First-principles data

| Compound | Space group | System | Functional | Remark | Result |
|---|---|---|---|---|---|
| hexagonal Ti(0001)/wurtzite-stannite Cu₂HgSiSe₄(010) stack | - | - | r2SCAN+rVV10 | this method failed a lab check: work of separation | work of separation 2.87 J/m² |
| orthorhombic Ba₂YbCu₃O₇ | - | (011)-oriented surface, terminated by half a plane of O, with O and Cu beneath | DFT-r2SCAN | - | surface energy 1.15 J/m2 |
| Zr₂Sn₂S₇Se | No. 156 | - | rVV10 | - | hole mass (harmonic mean over directions) 0.549 m_e; shear modulus (Hill average) 21.89 GPa; Young's modulus (Hill average) 54.91 GPa; elastic constant C11 120.8 GPa; elastic constant C12 29.81 GPa |
| ZnYGaSe2STe | P1 | on the lattice of ZnInGaSe2STe | HISS | - | lowest optical phonon at the zone centre (negative if imaginary) 49.60 cm⁻¹ |